- argon (Ar) [Pm-3n], P = 6 GPa: DFT-LDA lowest zone-centre optic mode frequency (negative when imaginary) 61.25 cm⁻¹
- Pt2AuZn3 [P4/mmm], P = 3 GPa: DFT (PBEsol) lowest zone-centre optic mode frequency (negative when imaginary) 50.05 cm⁻¹
- In4AlPBi4 [I-4m2]: PET-OMAD-S (machine-learned potential) (remark: metallic, and in good metals electrons carry most of the heat; the lattice part leaves out scattering by electrons, so may be too high) lowest zone-centre optic mode frequency (negative when imaginary) 26.06 cm⁻¹, Tr(κL)/3 at room temperature 2.086 W/(m K), κL (⊥ c, 300 K) 2.363 W/(m K), direction-averaged lattice contribution to the thermal conductivity at room temperature with every element isotopically pure 2.086 W/(m K)
- Li4RaSb2 [R-3m], +1% biaxial (0001) strain at constant perpendicular cell length: HSEsol lowest zone-centre optic mode frequency (negative when imaginary) 60.50 cm⁻¹
- Ca2PdAu [Fm-3m], -1% biaxial strain in the (110) plane: r2SCAN meta-GGA lowest zone-centre optic mode frequency (negative when imaginary) 53.40 cm⁻¹
- HfNbSnS6 [R3]: r2SCAN+D3(BJ) lowest zone-centre optic mode frequency (negative when imaginary) 48.67 cm⁻¹
- LiMoOsIn [F-43m]: r2SCAN meta-GGA lowest zone-centre optic mode frequency (negative when imaginary) 150.2 cm⁻¹
- ScTe [P63/mmc]: r2SCAN meta-GGA lowest zone-centre optic mode frequency (negative when imaginary) 75.04 cm⁻¹
- barium orthostannate (Ba2SnO4) [Fddd]: rigid-ion Morse (force field) lowest zone-centre optic mode frequency (negative when imaginary) 26.35 cm⁻¹
- magnesium selenide (MgSe) [P42/mnm], shear strain of +3.38% between the [001] and [110] directions: r2SCAN meta-GGA lowest zone-centre optic mode frequency (negative when imaginary) 16.08 cm⁻¹, Tr(κL)/3 at room temperature 9.959 W/(m K), κL (⊥ c, 300 K) 8.853 W/(m K), lattice thermal conductivity in the c direction at room temperature 12.17 W/(m K), direction-averaged lattice contribution to the thermal conductivity at room temperature with every element isotopically pure 10.44 W/(m K)
- Ag4S3O3 [P1], ε_biax = +1% in the (100) plane: r2SCAN meta-GGA lowest zone-centre optic mode frequency (negative when imaginary) 78.77 cm⁻¹
- MgPd3Au2 [P-3m1]: HSE06 hybrid DFT lowest zone-centre optic mode frequency (negative when imaginary) 74.70 cm⁻¹
- graphite (carbon) [P63/mmc], shear strain of +3.6% between the [11-20] and [0001] directions: GFN1-xTB (tight binding) lowest zone-centre optic mode frequency (negative when imaginary) 21.78 cm⁻¹
- Mg3ZnZr4Bi4 [I4mm]: r2SCAN meta-GGA lowest zone-centre optic mode frequency (negative when imaginary) 65.35 cm⁻¹
- CsCl-type TiRu, -1.5% [111] uniaxial strain: DFT-LDA lowest zone-centre optic mode frequency (negative when imaginary) 232.5 cm⁻¹
- ZrV3P2 [I4mm]: DFT (PBEsol) lowest zone-centre optic mode frequency (negative when imaginary) 140.9 cm⁻¹